We ran DFT (r2SCAN) on La3CoGe (P2_1/m, #11) and found that its elastic stiffness C44 is 5.4 GPa, its elastic stiffness C55 is 8.6 GPa, its elastic stiffness C66 is 26.0 GPa, its elastic stiffness C15 is -0.4 GPa, its elastic stiffness C25 is 0.1 GPa and its elastic stiffness C35 is -5.2 GPa.

We ran r²SCAN+U on SrV(AsO4)2 (C2/m, #12) and found that its elastic stiffness C46 is -15.6 GPa.

When AgBi2SnSe5 (Cmc2_1, #36) is calculated with r²SCAN+rVV10, the elastic stiffness C44 is 14.7 GPa, the elastic stiffness C55 is 4.0 GPa and the elastic stiffness C66 is 7.9 GPa.

We ran DFT (r2SCAN) on V4WCr5 (P4/mmm, #123) and found that its elastic stiffness C11 is 339 GPa, its elastic stiffness C12 is 78.3 GPa, its elastic stiffness C13 is 79.7 GPa, its elastic stiffness C33 is 308 GPa, its elastic stiffness C44 is 49.9 GPa and its elastic stiffness C66 is 61.2 GPa.

When Nb4WRh (P2/m) is calculated with DFT (r2SCAN), the elastic stiffness C46 is -1.0 GPa.

When Ba6Co5O15 (P1, #1) is calculated with r²SCAN+U, the elastic stiffness C24 is 7.4 GPa, the elastic stiffness C25 is 10.9 GPa, the elastic stiffness C26 is 5.8 GPa, the elastic stiffness C34 is 6.3 GPa, the elastic stiffness C35 is 8.2 GPa and the elastic stiffness C36 is 9.3 GPa.

We ran DFT (r2SCAN) on CaYPt2P2 (P-3m1, #164) and found that its elastic stiffness C11 is 236 GPa, its elastic stiffness C12 is 143 GPa, its elastic stiffness C13 is 52.7 GPa, its elastic stiffness C33 is 141 GPa, its elastic stiffness C44 is 41.1 GPa and its elastic stiffness C14 is 0.7 GPa.

We ran DFT (r2SCAN) on BaPdAuIn (R3m, #160) and found that its elastic stiffness C11 is 104 GPa, its elastic stiffness C12 is 54.6 GPa, its elastic stiffness C13 is 29.2 GPa, its elastic stiffness C33 is 68.2 GPa, its elastic stiffness C44 is 15.8 GPa and its elastic stiffness C14 is -1.6 GPa.

When RbCrI3 (C2/c) is calculated with r²SCAN+U+rVV10, the elastic stiffness C46 is -1.6 GPa.

We ran DFT (r2SCAN) on La4NiPd3 (Pmm2, #25) and found that its elastic stiffness C11 is 91.9 GPa, its elastic stiffness C12 is 55.6 GPa, its elastic stiffness C13 is 53.8 GPa, its elastic stiffness C22 is 88.0 GPa, its elastic stiffness C23 is 65.8 GPa and its elastic stiffness C33 is 80.9 GPa.

We ran DFT (r2SCAN) on HfTi2NiPd3As4 (Pm, #6) and found that its elastic stiffness C11 is 186 GPa, its elastic stiffness C12 is 106 GPa, its elastic stiffness C13 is 96.7 GPa, its elastic stiffness C22 is 196 GPa, its elastic stiffness C23 is 115 GPa and its elastic stiffness C33 is 252 GPa.

We ran DFT (r2SCAN) on Nb2AuAl (I4/mmm, #139) and found that its elastic stiffness C11 is 203 GPa, its elastic stiffness C12 is 196 GPa, its elastic stiffness C13 is 122 GPa, its elastic stiffness C33 is 281 GPa, its elastic stiffness C44 is 111 GPa and its elastic stiffness C66 is 62.2 GPa.

When CeS2Br2 (C2/m, #12) is calculated with r²SCAN+rVV10, the elastic stiffness C44 is 6.9 GPa, the elastic stiffness C55 is 3.4 GPa, the elastic stiffness C66 is 13.5 GPa, the elastic stiffness C15 is -1.1 GPa, the elastic stiffness C25 is -0.9 GPa and the elastic stiffness C35 is -1.3 GPa.

When InSiTe3 (C2/m, #12) is calculated with r²SCAN+rVV10, the elastic stiffness C44 is 6.9 GPa, the elastic stiffness C55 is 6.3 GPa, the elastic stiffness C66 is 28.0 GPa, the elastic stiffness C15 is 2.4 GPa, the elastic stiffness C25 is -2.3 GPa and the elastic stiffness C35 is -0.1 GPa.

When La2Pd3Ge5 (Ibam, #72) is calculated with DFT (r2SCAN), the elastic stiffness C44 is 53.2 GPa, the elastic stiffness C55 is 44.4 GPa and the elastic stiffness C66 is 61.2 GPa.

When C14H8Mn2MoN12 (P-1, #2) is calculated with r²SCAN+rVV10, the elastic stiffness C44 is 7.6 GPa, the elastic stiffness C55 is 13.4 GPa, the elastic stiffness C66 is 8.3 GPa, the elastic stiffness C14 is -2.9 GPa, the elastic stiffness C15 is -2.8 GPa and the elastic stiffness C16 is 2.8 GPa.

When Ca4Au5Ga3 (Cm, #8) is calculated with DFT (r2SCAN), the elastic stiffness C11 is 100 GPa, the elastic stiffness C12 is 58.2 GPa, the elastic stiffness C13 is 49.7 GPa, the elastic stiffness C22 is 126 GPa, the elastic stiffness C23 is 55.0 GPa and the elastic stiffness C33 is 98.5 GPa.

We ran DFT (r2SCAN) on SrIr2Al9 (P6/mmm, #191) and found that its elastic stiffness C11 is 176 GPa, its elastic stiffness C12 is 79.3 GPa, its elastic stiffness C13 is 45.1 GPa, its elastic stiffness C33 is 157 GPa and its elastic stiffness C44 is 64.8 GPa.

We ran DFT (r2SCAN) on La2AgGa (P4/mmm, #123) and found that its elastic stiffness C11 is 83.0 GPa, its elastic stiffness C12 is 32.3 GPa, its elastic stiffness C13 is 46.3 GPa, its elastic stiffness C33 is 67.7 GPa, its elastic stiffness C44 is 27.5 GPa and its elastic stiffness C66 is 11.6 GPa.

When Ti3Te (P21/m) is calculated with DFT (r2SCAN), the elastic stiffness C46 is -4.9 GPa.

We ran DFT (r2SCAN) on Ba3(BO3)P (P6_3/mmc, #194) and found that its elastic stiffness C11 is 116 GPa, its elastic stiffness C12 is 38.4 GPa, its elastic stiffness C13 is 26.3 GPa, its elastic stiffness C33 is 59.0 GPa and its elastic stiffness C44 is 24.8 GPa.

We ran DFT (r2SCAN) on MoSb2O6 (P-1, #2) and found that its elastic stiffness C11 is 85.7 GPa, its elastic stiffness C12 is 25.9 GPa, its elastic stiffness C13 is 21.7 GPa, its elastic stiffness C22 is 84.0 GPa, its elastic stiffness C23 is 26.8 GPa and its elastic stiffness C33 is 119 GPa.

When C10H14Cu2I2N4Se2 (P21/c) is calculated with r²SCAN+rVV10, the elastic stiffness C11 is 32.2 GPa, the elastic stiffness C12 is 14.0 GPa, the elastic stiffness C13 is 13.6 GPa, the elastic stiffness C22 is 29.3 GPa, the elastic stiffness C23 is 9.8 GPa and the elastic stiffness C33 is 36.8 GPa.

We ran DFT (r2SCAN) on HfTiIrPd (F-43m, #216) (remark: elastically unstable) and found that its elastic stiffness C11 is 176 GPa, its elastic stiffness C12 is 199 GPa and its elastic stiffness C44 is 42.8 GPa.

When Sr2Zr3O8 (C2/m, #12) is calculated with DFT (r2SCAN), the elastic stiffness C46 is -1.3 GPa.

We ran DFT (r2SCAN) on YFe2SiC (Cmcm, #63) and found that its elastic stiffness C11 is 224 GPa, its elastic stiffness C12 is 106 GPa, its elastic stiffness C13 is 116 GPa, its elastic stiffness C22 is 256 GPa, its elastic stiffness C23 is 41.9 GPa and its elastic stiffness C33 is 276 GPa.

When Sr2InGaO5 (Cmc2_1, #36) is calculated with DFT (r2SCAN), the elastic stiffness C44 is 58.1 GPa, the elastic stiffness C55 is 54.3 GPa and the elastic stiffness C66 is 68.8 GPa.

We ran DFT (r2SCAN) on HfTiNi2 (P21/m) and found that its elastic stiffness C11 is 230 GPa, its elastic stiffness C12 is 132 GPa, its elastic stiffness C13 is 130 GPa, its elastic stiffness C22 is 238 GPa, its elastic stiffness C23 is 144 GPa and its elastic stiffness C33 is 196 GPa.

When Ca4GeS5 (I4, #79) is calculated with DFT (r2SCAN), the elastic stiffness C11 is 124 GPa, the elastic stiffness C12 is 29.5 GPa, the elastic stiffness C13 is 20.1 GPa, the elastic stiffness C33 is 129 GPa, the elastic stiffness C44 is 26.4 GPa and the elastic stiffness C66 is 39.8 GPa.

We ran r²SCAN+U on SrMn4O8 (C2/m) and found that its elastic stiffness C46 is 3.8 GPa.

When SrFeF6 (P-1, #2) is calculated with r²SCAN+U, the elastic stiffness C24 is 2.3 GPa, the elastic stiffness C25 is 12.1 GPa, the elastic stiffness C26 is -4.5 GPa, the elastic stiffness C34 is 28.2 GPa, the elastic stiffness C35 is 13.7 GPa and the elastic stiffness C36 is -5.0 GPa.

We ran r²SCAN+rVV10 on manganese bismuth selenide (Bi2MnSe4) (C2/m, #12) and found that its elastic stiffness C46 is 7.5 GPa.